Simulation summary

When CuAu-ordered GaAs<sub>0.5</sub>P<sub>0.5</sub> (P-4m2) is calculated with r²SCAN, the average on-site IFC (Ga) is 162 N/m, the average on-site IFC (As) is 194 N/m and the average on-site IFC (P) is 191 N/m.

We ran r²SCAN+U on CoMnCrO<sub>4</sub> (P4<sub>1</sub>22) and found that its average on-site IFC (Co) is 180 N/m, its average on-site IFC (Mn) is 323 N/m, its average on-site IFC (Cr) is 378 N/m and its average on-site IFC (O) is 216 N/m.

We ran r²SCAN on Na<sub>2</sub>Mg(SeO<sub>4</sub>)<sub>2</sub>·2H<sub>2</sub>O (P-1) and found that its average on-site IFC (Na) is 40 N/m, its average on-site IFC (Mg) is 167 N/m, its average on-site IFC (H) is 254 N/m, its average on-site IFC (Se) is 965 N/m and its average on-site IFC (O) is 327 N/m.

When AlSnSbO6 (P-31c) is calculated with r²SCAN, the average on-site IFC (Al) is 320 N/m, the average on-site IFC (Sn) is 358 N/m, the average on-site IFC (Sb) is 643 N/m and the average on-site IFC (O) is 263 N/m.

When MoRu3 (Pmm2) is calculated with r²SCAN, the average on-site IFC (Mo) is 196 N/m and the average on-site IFC (Ru) is 203 N/m.

When Ta<sub>5</sub>N<sub>6</sub> (P6<sub>3</sub>/mcm) is calculated with r²SCAN, the average on-site IFC (Ta) is 342 N/m and the average on-site IFC (N) is 264 N/m.

When tetragonal PtK₂Cl₄ (P4/mmm) is calculated with r²SCAN+rVV10, the average on-site IFC (K) is 33 N/m, the average on-site IFC (Pt) is 263 N/m and the average on-site IFC (Cl) is 91 N/m.

We ran r²SCAN on ordered Mg<sub>0.25</sub>Cd<sub>0.75</sub>O (P-43m) and found that its average on-site IFC (Mg) is 194 N/m, its average on-site IFC (Cd) is 148 N/m and its average on-site IFC (O) is 168 N/m.

We ran r²SCAN on La4Cu4O4Se3S (P4mm) and found that its average on-site IFC (La) is 182 N/m, its average on-site IFC (Cu) is 37 N/m, its average on-site IFC (O) is 141 N/m, its average on-site IFC (Se) is 97 N/m and its average on-site IFC (S) is 98 N/m.

When Sr<sub>4</sub>Fe<sub>4</sub>O<sub>11</sub> (Cmmm) is calculated with r²SCAN+U, the average on-site IFC (Sr) is 109 N/m, the average on-site IFC (Fe) is 315 N/m and the average on-site IFC (O) is 156 N/m.

When Ni<sub>3</sub>P<sub>2</sub>Se<sub>8</sub> (P-3m1) is calculated with r²SCAN+rVV10, the average on-site IFC (Ni) is 164 N/m, the average on-site IFC (P) is 275 N/m and the average on-site IFC (Se) is 140 N/m.

We ran r²SCAN+rVV10 on RbCl (Pm-3m) and found that its average on-site IFC (Rb) is 32 N/m and its average on-site IFC (Cl) is 34 N/m.